First-principles data

According to r2SCAN and r2SCAN+rVV10, ZrSnSe4 (Imm2) (remark: signs depend on the cell's orientation) has a Pockels tensor component r51 of 6.90 pm/V, a Pockels tensor component r33 of 3.24 pm/V, a Pockels tensor component r23 of 3.18 pm/V, a Pockels tensor component r13 of 1.56 pm/V and a Pockels tensor component r42 of 0.55 pm/V.

According to r2SCAN meta-GGA, ordered Mg₀.₅Hg₀.₅SiP₂ (I4̄) (remark: signs depend on the cell's orientation) has a Pockels tensor component r63 of 3.47 pm/V, a Pockels tensor component r41 of 3.46 pm/V, a Pockels tensor component r13 of -0.21 pm/V and a Pockels tensor component r51 of -0.10 pm/V.

According to r2SCAN and r2SCAN+rVV10, GaCu₂BiSe₄ (I4̄2m) (remark: signs depend on the cell's orientation) has a Pockels tensor component r41 of 2.23 pm/V and a Pockels tensor component r63 of 0.79 pm/V.

At the r2SCAN meta-GGA level, MgBi₄O₈ (P1) (remark: signs depend on the cell's orientation) shows a Pockels tensor component r31 of 1.21 pm/V, a Pockels tensor component r13 of 1.13 pm/V, a Pockels tensor component r43 of 1.00 pm/V, a Pockels tensor component r51 of -0.99 pm/V, a Pockels tensor component r63 of -0.93 pm/V and a Pockels tensor component r32 of 0.55 pm/V.

According to r2SCAN meta-GGA, BiGa₃B₄O₁₂ (R32) (remark: signs depend on the cell's orientation) has a Pockels tensor component r11 of -1.35 pm/V and a Pockels tensor component r41 of 0.14 pm/V.

According to r2SCAN and r2SCAN+rVV10, V₂BaF₁₂ (C2) (remark: signs depend on the cell's orientation) has a Pockels tensor component r43 of -0.16 pm/V and a Pockels tensor component r32 of -0.09 pm/V.

According to r2SCAN meta-GGA, AgBO2 (Cc) (remark: signs depend on the cell's orientation) has a Pockels tensor component r31 of 0.25 pm/V, a Pockels tensor component r21 of 0.22 pm/V, a Pockels tensor component r62 of -0.06 pm/V and a Pockels tensor component r51 of 0.01 pm/V.

According to r2SCAN meta-GGA, Ba3Sn2 (P43212) (remark: signs depend on the cell's orientation) has a Pockels tensor component r41 of -0.73 pm/V.